Calculated properties

According to DFT-r2SCAN, beta-AlLi5O4 (600 K) has a phonon frequency below which 50% of the heat is carried of 111 cm^-1 and a phonon frequency below which 90% of the heat is carried of 297 cm^-1.
According to DFT-r2SCAN, Al2O3 (C2/m) (at 300 K) has a phonon frequency below which 50% of the heat is carried of 117 cm^-1 and a phonon frequency below which 90% of the heat is carried of 214 cm^-1.
According to DFT-r2SCAN, EuSnSbO6 (P312) (at 600 K) has a phonon frequency below which 50% of the heat is carried of 70 cm^-1 and a phonon frequency below which 90% of the heat is carried of 227 cm^-1.
According to DFT-r2SCAN, orthorhombic Ru2Ge3 (600 K) has a phonon frequency below which 50% of the heat is carried of 49 cm^-1 and a phonon frequency below which 90% of the heat is carried of 188 cm^-1.
According to DFT-r2SCAN, AuBaSF (Cmme) (300 K) has a phonon frequency below which 50% of the heat is carried of 31 cm^-1 and a phonon frequency below which 90% of the heat is carried of 105 cm^-1.
According to r2SCAN+rVV10, MgCaBaSbAs (Cmc21) (600 K) has a phonon frequency below which 50% of the heat is carried of 40 cm^-1 and a phonon frequency below which 90% of the heat is carried of 101 cm^-1.
At the DFT-r2SCAN level, CuCd2P2O8 (P-1) (600 K) shows a phonon frequency below which 50% of the heat is carried of 48 cm^-1 and a phonon frequency below which 90% of the heat is carried of 189 cm^-1.
At the r2SCAN+rVV10 level, Ba4As2S (I-42d) (at 300 K) shows a phonon frequency below which 50% of the heat is carried of 30 cm^-1 and a phonon frequency below which 90% of the heat is carried of 86 cm^-1.
According to DFT-r2SCAN, defect chalcopyrite Ga2MnSe4 (600 K) has a phonon frequency below which 50% of the heat is carried of 36 cm^-1 and a phonon frequency below which 90% of the heat is carried of 74 cm^-1.
According to DFT-r2SCAN, LiF (Fm-3m) (at 300 K) has a phonon frequency below which 50% of the heat is carried of 179 cm^-1 and a phonon frequency below which 90% of the heat is carried of 294 cm^-1.
At the DFT-r2SCAN level, ScGaTeO6 (P-31c) (at 300 K) shows a phonon frequency below which 50% of the heat is carried of 80 cm^-1 and a phonon frequency below which 90% of the heat is carried of 215 cm^-1.
At the DFT-r2SCAN level, Zr2USr3N6 (C2/m) (300 K) shows a phonon frequency below which 50% of the heat is carried of 76 cm^-1 and a phonon frequency below which 90% of the heat is carried of 163 cm^-1.
According to DFT-r2SCAN, ScCuBaS3 (Cmcm) (300 K) has a phonon frequency below which 50% of the heat is carried of 60 cm^-1 and a phonon frequency below which 90% of the heat is carried of 180 cm^-1.
At the r2SCAN+U level, VO2 (Pnma) (600 K) shows a phonon frequency below which 50% of the heat is carried of 86 cm^-1 and a phonon frequency below which 90% of the heat is carried of 339 cm^-1.
According to DFT-r2SCAN, Cu2CaO4 (I41/a) (600 K) has a phonon frequency below which 50% of the heat is carried of 80 cm^-1 and a phonon frequency below which 90% of the heat is carried of 180 cm^-1.
At the DFT-r2SCAN level, cubic CdO2 (300 K) shows a phonon frequency below which 50% of the heat is carried of 51 cm^-1 and a phonon frequency below which 90% of the heat is carried of 150 cm^-1.
According to r2SCAN+rVV10, Gd2Cl3 (C2/m) (300 K) has a phonon frequency below which 50% of the heat is carried of 42 cm^-1 and a phonon frequency below which 90% of the heat is carried of 90 cm^-1.
At the r2SCAN+U level, goethite (FeO(OH)) (Pnma) (at 600 K) shows a phonon frequency below which 50% of the heat is carried of 85 cm^-1 and a phonon frequency below which 90% of the heat is carried of 247 cm^-1.
According to DFT-r2SCAN, wolframite NbInO4 (300 K) has a phonon frequency below which 50% of the heat is carried of 74 cm^-1 and a phonon frequency below which 90% of the heat is carried of 210 cm^-1.
At the DFT-r2SCAN level, CoLa2BaS5 (I4/mcm) (600 K) shows a phonon frequency below which 50% of the heat is carried of 40 cm^-1 and a phonon frequency below which 90% of the heat is carried of 136 cm^-1.
At the DFT-r2SCAN level, half-Heusler RuNbSb (F-43m) (600 K) shows a phonon frequency below which 50% of the heat is carried of 86 cm^-1 and a phonon frequency below which 90% of the heat is carried of 184 cm^-1.
At the DFT-r2SCAN level, FeP4 (C2221) (600 K) shows a phonon frequency below which 50% of the heat is carried of 146 cm^-1 and a phonon frequency below which 90% of the heat is carried of 255 cm^-1.
According to r2SCAN+U+rVV10, IrFeBr6 (P-31c) (600 K) has a phonon frequency below which 50% of the heat is carried of 35 cm^-1 and a phonon frequency below which 90% of the heat is carried of 70 cm^-1.
According to DFT-r2SCAN, Ga2ZnS4 (P-42m) (600 K) has a phonon frequency below which 50% of the heat is carried of 55 cm^-1 and a phonon frequency below which 90% of the heat is carried of 108 cm^-1.